Calculations on B4Co2Ir2La [P-4, No. 81] with DFT-r2SCAN yield a magnetic moment per atom of 0.0 μB/atom.
Calculations on Cr5FrSe8 [C2/m, No. 12] with DFT-r2SCAN yield a Vzz(Fr) of 19.9 ×10²¹ V/m² and an EFG asymmetry (Fr) of 0.56.
Calculations on Bi3Ca3Rh [C2/m, No. 12] with r2SCAN+rVV10 yield a V/N of 28 Å3/atom.
With DFT-r2SCAN, we obtain for Ca3FeN3 [P63/m] a ⟨V_Bader⟩(Ca) of 13.5 Å3, a ⟨V_Bader⟩(Fe) of 14.2 Å3 and a ⟨V_Bader⟩(N) of 18.5 Å3.
With DFT-r2SCAN, we obtain for PdCu5Au6 [P4/mmm] a magnetic moment per atom of 0.0 μB/atom.
With HSE06 with spin–orbit coupling, we obtain for positive charge carriers (holes) in B6O13Zn4 [I-43m, No. 217] a thermoelectric power (TEP) at room temperature with doping of 1e+18 per cubic centimetre of 786 μV K⁻¹, a thermoelectric power (TEP) at room temperature with doping of 1e+19 per cubic centimetre of 588 μV K⁻¹, a thermoelectric power (TEP) at room temperature with doping of 1e+20 per cubic centimetre of 390 μV K⁻¹ and a thermoelectric power (TEP) at room temperature with doping of 1e+21 per cubic centimetre of 192 μV K⁻¹.
Calculations on LaLiO6RaTe [F-43m, No. 216] with r2SCAN shifted to the HSE06 gap yield a long-wavelength limit of the optical refractive index n∞ of 1.96, an ion-clamped dielectric constant of 3.85, a real refractive index (589 nm) of 1.99, a constringence of 43, an optical absorption edge at 1 μm⁻¹ (direct transitions only) of 5.26 eV and a calculated optical absorption onset relative to Eg of 0.10 eV.
Calculations on ordered Hf0.5Zr1.5Au [P4mm, No. 99] with BEEF-vdW yield a V/N of 21 Å3/atom.
With DFT-r2SCAN, we obtain for Ni6Zn2C [Fm-3m] a dNN(Ni–C) of 1.85 Å and a dNN(Ni–Zn) of 2.56 Å.
Calculations on LiZnAlF6 [P-31c] with DFT-r2SCAN yield a V/N of 11 Å3/atom.
With r2SCAN+rVV10, we obtain for Sn2Ge9Si4 [C2221] a V/N of 24 Å3/atom.
Calculations on interstitial arsenic in AsCaCu [P63/mmc, No. 194] with r2SCAN with HSE06 band edges (remark: further charges may be stable) yield a (−1/0) CTL above the VBM of 0.01 eV, a (−1/0) CTL below the CBM of 0.51 eV, a (−2/−1) CTL above the VBM of 0.41 eV and a (−2/−1) CTL below the CBM of 0.10 eV.
Calculations on Al2LuO6Y [P-3m1, No. 164] (ε = +2% along [1-100], all other strain components zero) with revTPSS yield an average electron effective mass of 0.36 mₑ.
With r2SCAN+rVV10, we obtain for C10H6Cl2N2S2 [P-1] a dE_g/dP of -136 meV/GPa, a calculated hydrostatic deformation potential of the gap (dE_g/dlnV) of 1.72 eV, a calculated change in the smallest direct energy gap per unit volumetric strain of 1.22 eV and a B of 12.6 GPa.
Calculations on Ca2MgN2 [P21/c, No. 14] (300 K) with DFT-r2SCAN yield a κL,a of 5.7 W/(m K), a lattice thermal conductivity along the b axis of 7.2 W/(m K) and a lattice thermal conductivity along the c axis of 7.6 W/(m K).
With DFT-HSE06, we obtain for Na3VO4 [I-42m] a calculated band gap of 5.6 eV.